DFT results

Cu2Gd (Imma, orthorhombic) by MS-PBEl (remark: other calculations of this phase find no net moment) -> total spin moment 7.40 μB/formula unit
TlMnFeS3 (Pmm2) by DFT-r2SCAN -> net magnetic moment 0.00 μB per formula unit